Calculated properties

| Crystal | Symmetry | Functional | Effective mass of electrons [m_0] |
|---|---|---|---|
| Rb2Cu(O2)Cl4 | I4/mmm | r²SCAN+rVV10 | 2.90 |
| monoclinic Ti₂Tl₂O₅ | C2/m, #12 | r2SCAN | 0.56 |
| orthorhombic Gd₂CaO₄ | Cmcm, #63 | r2SCAN | 0.88 |
| monoclinic In₂FeNa₃O₆ | C2/m, #12 | r²SCAN+U | 1.10 |